Calculated properties

## SrSi2 (P4332)
PBE results
volume of the conventional unit cell: 282.4 Å³
number of formula units Z: 4

## HfSnSe4 (I-4)
MACE-MPA-0 (machine-learned potential) results
cell volume V (12 atoms): 388.5 Å³
volume per atom: 32.38 Å³

## La6Zn5Si (Cmmm)
r²SCAN results
unit cell volume: 631.7 Å³
number of formula units Z: 2
volume per atom: 26.32 Å³

## RhPtSi2 (P2_1/m)
r²SCAN results
cell volume: 115.4 Å³
number of formula units Z: 2